DFT results

## tetragonal Ti₃CoNi₂ (space group #123)
r²SCAN results
optical absorption per unit volume of a small spherical particle in water between 400 and 700 nm: 10 μm²/μm³
optical absorption per unit volume of a small spherical particle in water between 700 and 1350 nm: 7.9 μm²/μm³

## NiGe2 (space group Fm-3m)
r²SCAN results
DOS at EF: 0.34 per eV per atom

## LiAgYCl5 (space group C2/c)
r²SCAN+rVV10 results
n-type DOS effective mass: 0.96 m0
effective density of states in the conduction band at 300 K: 2.4e+19 cm⁻³
splitting between the lowest and second-lowest conduction bands: 0.23 eV
mh: 4.4 m0
valence band DOS mass: 5.9 m0
NV (300 K): 3.6e+20 cm⁻³

## tetragonal Zn₄OTeS₂ (space group #111)
GGA-PBEsol results
mixing energy relative to Zn₄OS₃ and Zn₄OTe₃ in the P-43m structure: 46.29 meV atom⁻¹